Computed values

According to DFT (LDA), BiI3 in P-31m has a volume of the conventional unit cell of 317.6 Å³ and a number of atoms in the cell of 8.
At the r2SCAN+D4 level, monoclinic MoO2 in P21/c shows a cell volume V of 130.7 Å³ and a number of atoms in the cell of 12.
At the r2SCAN+rVV10 level, monoclinic HoO(OH) shows a cell volume (Z = 2) of 85.44 Å³.
At the r2SCAN+rVV10 level, Cd₄SiTe₆ in Cc, No. 9 shows a unit cell volume (Z = 4) of 1420 Å³.
At the hybrid DFT (HSE06) level, Ni₂V₄O₉ in P1̄, No. 2 shows a unit cell volume of 296.1 Å³ and a number of formula units Z of 2.
At the PET-OMAD-S (machine-learned potential) level, RbBe2BO3F2 in R32 shows a cell volume (hexagonal axes, 27 atoms) of 341.7 Å³.
According to MACE-MPA-0 (machine-learned potential), TaNb₂VC₃ in R3m, No. 160 has a cell volume (hexagonal axes) of 249.3 Å³, a number of formula units Z of 3 and a volume per atom of 11.87 Å³.
According to DFT (r2SCAN), half-Heusler TiPdSn has a volume of the conventional unit cell (12 atoms) of 234.8 Å³.
According to MACE-MPA-0 (machine-learned potential), NiPt₃Au₄ in R3̄m, No. 166 has a volume of the conventional unit cell (hexagonal axes, 24 atoms) of 390.5 Å³.
According to DFT (r2SCAN), LaYNi₂C₄ in Amm2, No. 38 has a cell volume V (16 atoms) of 207.7 Å³.
According to MEAM (force field), D022 VNi3 in I4/mmm has a volume of the conventional unit cell (8 atoms) of 95.99 Å³.
According to PBE0, Li₂ZnCl₂Br₂ in Cmmm, No. 65 has a volume of the unit cell of 295.6 Å³ and a number of atoms in the cell of 14.